{"compound": "Hf3Rh6Zn2Ga", "space_group": "#71", "method": "HSE12", "cell volume V (24 atoms) [Å³]": 362.4}
{"compound": "VOF2", "space_group": "#44", "method": "rev-vdW-DF2", "cell volume V (8 atoms) [Å³]": 96.44}
{"compound": "GaAl2BN4", "space_group": "#6", "method": "PBE", "cell volume V (Z = 1) [Å³]": 77.48}
{"compound": "Pd3NiSn2Sb6", "space_group": "#148", "method": "r2SCAN", "cell volume V (hexagonal axes, 36 atoms) [Å³]": 814.7}